We ran DFT-HSE06 on As on S's site in Al4(P2S6)3 (C2) (site 4c at 0.08 0.18 0.23) and found that its (1+/0) defect level above the top of the valence band is 1.16 eV, its (1+/0) defect level below the bottom of the conduction band is 2.04 eV, its (0/1-) defect level above the top of the valence band is 1.19 eV and its (0/1-) defect level below the bottom of the conduction band is 2.01 eV.
When F at the Se position (F_Se) in ZnCd2MgSe4 (I-4) is calculated with r2SCAN+rVV10 with HSE06 band edges, the (1+/1-) defect level above the top of the valence band is 1.75 eV and the (1+/1-) defect level below the bottom of the conduction band is 0.48 eV.
When Li at the Mg position (Li_Mg) in chalcopyrite magnesium germanium phosphide is calculated with DD-RSH-CAM (remark: further charges may be stable), the (0/1-) defect level above the top of the valence band is 0.17 eV and the (0/1-) defect level below the bottom of the conduction band is 2.06 eV.
When the F interstitial (F_i) in alpha-quartz silica is calculated with r2SCAN with HSE06 band edges, the (1+/0) defect level above the top of the valence band is 1.27 eV, the (1+/0) defect level below the bottom of the conduction band is 6.51 eV, the (0/1-) defect level above the top of the valence band is 2.15 eV and the (0/1-) defect level below the bottom of the conduction band is 5.63 eV.
When a Hg monovacancy (V_Hg) in CdHg2S3 (Cc) (Wyckoff position 4a (0, 0.25, 0.5)) is calculated with r2SCAN+rVV10 with HSE06 band edges (remark: further charges may be stable), the (4+/2+) defect level above the top of the valence band is 0.17 eV, the (4+/2+) defect level below the bottom of the conduction band is 0.78 eV, the (2+/0) defect level above the top of the valence band is 0.35 eV, the (2+/0) defect level below the bottom of the conduction band is 0.60 eV, the (0/2-) defect level above the top of the valence band is 0.63 eV and the (0/2-) defect level below the bottom of the conduction band is 0.32 eV.
When a F interstitial (F_i) in BaPbF6 (barium hexafluoroplumbate) (R-3) is calculated with r2SCAN with HSE06 band edges, the (1+/0) defect level above the top of the valence band is 1.67 eV, the (1+/0) defect level below the bottom of the conduction band is 3.70 eV, the (0/1-) defect level above the top of the valence band is 2.55 eV and the (0/1-) defect level below the bottom of the conduction band is 2.82 eV.
When Sn on Hf's site next to interstitial N in monoclinic HfO2 (P21/c) is calculated with DFT-HSE06 (remark: Sn_Hf–N_i(+5) may not be converged), the (5+/3+) defect level above the top of the valence band is 0.26 eV and the (5+/3+) defect level below the bottom of the conduction band is 5.43 eV.
We ran r2SCAN+rVV10 with HSE06 band edges on Fe on Zn's site in Zn4TeSe3 (P-43m) and found that its (1+/0) defect level above the top of the valence band is 0.58 eV, its (1+/0) defect level below the bottom of the conduction band is 1.55 eV, its (0/1-) defect level above the top of the valence band is 2.06 eV and its (0/1-) defect level below the bottom of the conduction band is 0.07 eV.
We ran DFT-r2SCAN on the Ti-Mg pair (Ti_Si–Mg_Si) in 4H-silicon carbide and found that its (1+/0) defect level above the top of the valence band is -0.13 eV, its (0/1-) defect level above the top of the valence band is 0.37 eV and its (1-/2-) defect level above the top of the valence band is 0.82 eV.
We ran r2SCAN with HSE06 band edges on O on P's site in Ca3InP3 (Pnma) (site 4c at 0.1 0.25 0.89) (remark: further charges may be stable) and found that its (1+/1-) defect level above the top of the valence band is 0.66 eV and its (1+/1-) defect level below the bottom of the conduction band is 1.01 eV.
When the Fe interstitial (Fe_i) in AlN (aluminum nitride) is calculated with DFT-HSE06, the (3+/2+) defect level above the top of the valence band is 0.14 eV, the (3+/2+) defect level below the bottom of the conduction band is 5.46 eV, the (2+/1+) defect level above the top of the valence band is 2.08 eV, the (2+/1+) defect level below the bottom of the conduction band is 3.52 eV, the (1+/0) defect level above the top of the valence band is 4.08 eV and the (1+/0) defect level below the bottom of the conduction band is 1.52 eV.
We ran DFT-HSE06 on N on Se's site in RbAgSe4 (P212121) (site 4a at 0.14 0.36 0.82) and found that its (1+/0) defect level above the top of the valence band is 0.29 eV, its (1+/0) defect level below the bottom of the conduction band is 1.65 eV, its (0/1-) defect level above the top of the valence band is 1.25 eV and its (0/1-) defect level below the bottom of the conduction band is 0.69 eV.